DFT results

At the LAK level, SnSiC2 in #160 shows a unit cell volume (hexagonal axes) of 161.0 Å³ and a number of formula units Z of 3. At the r2SCAN meta-GGA level, Pt2CuAl in #65 shows a unit cell volume of 110.5 Å³ and a number of formula units Z of 2. At the DFT (PBEsol) level, BaLuFe2O5 in #123 shows a unit cell volume of 106.1 Å³ and a number of formula units Z of 1. At the DFT (PBE) level, Ga2NAs in #156 shows a unit cell volume (Z = 1) of 69.57 Å³.